First-principles data

C15 HfZn2 (Fd-3m) by DFT-PBEsol => spin contribution to the Hf magnetic moment 0.34 μB